Computed values

LiCaAs (Pnma) by r2SCAN shifted to the HSE06 gap → calculated absorption onset energy minus bandgap 0.53 eV, photon energy at which the direct absorption coefficient reaches 10 μm⁻¹ 2.86 eV, direct-transition absorption coefficient α(589 nm) 0.22 per μm, photovoltaic efficiency limit of a 0.5 μm film from direct optical transitions 13.5 %
TbHoCl3 (C2/m) by r2SCAN+rVV10 shifted to the HSE06 gap (remark: 4f levels left out) → calculated absorption onset energy minus bandgap 0.16 eV, photon energy at which the direct absorption coefficient reaches 10 μm⁻¹ 1.55 eV, direct-transition absorption coefficient α(589 nm) 26 per μm, photovoltaic efficiency limit of a 0.5 μm film from direct optical transitions 28.7 %
Au3Sb2F18 (P21/c) by r2SCAN+rVV10 shifted to the HSE06 gap → calculated absorption onset energy minus bandgap 0.00 eV, photon energy at which the direct absorption coefficient reaches 10 μm⁻¹ 2.70 eV, direct-transition absorption coefficient α(589 nm) 0.00 per μm, photovoltaic efficiency limit of a 0.5 μm film from direct optical transitions 4.7 %
Al4GaP5 (Imm2) by r2SCAN shifted to the HSE06 gap → calculated absorption onset energy minus bandgap 1.21 eV, photon energy at which the direct absorption coefficient reaches 10 μm⁻¹ 3.94 eV, direct-transition absorption coefficient α(589 nm) 0.00 per μm, photovoltaic efficiency limit of a 0.5 μm film from direct optical transitions 1.8 %
TaPtCuO6 (P42nm) by r2SCAN shifted to the HSE06 gap → calculated absorption onset energy minus bandgap 0.06 eV, photon energy at which the direct absorption coefficient reaches 10 μm⁻¹ 1.71 eV, direct-transition absorption coefficient α(589 nm) 31 per μm, photovoltaic efficiency limit of a 0.5 μm film from direct optical transitions 30.0 %
IrY2CaO6 (P21/c) by r2SCAN shifted to the HSE06 gap → calculated absorption onset energy minus bandgap 0.10 eV, photon energy at which the direct absorption coefficient reaches 10 μm⁻¹ 1.76 eV, direct-transition absorption coefficient α(589 nm) 6.4 per μm, photovoltaic efficiency limit of a 0.5 μm film from direct optical transitions 20.4 %
TiTl2Br5Cl (I4mm) by r2SCAN+rVV10 shifted to the HSE06 gap → calculated absorption onset energy minus bandgap 0.14 eV, photon energy at which the direct absorption coefficient reaches 10 μm⁻¹ 3.02 eV, direct-transition absorption coefficient α(589 nm) 0.00 per μm, photovoltaic efficiency limit of a 0.5 μm film from direct optical transitions 10.3 %
CuRb2Br5 (I4mm) by r2SCAN+rVV10 shifted to the HSE06 gap → calculated absorption onset energy minus bandgap 0.06 eV, photon energy at which the direct absorption coefficient reaches 10 μm⁻¹ 1.05 eV, direct-transition absorption coefficient α(589 nm) 33 per μm, photovoltaic efficiency limit of a 0.5 μm film from direct optical transitions 28.2 %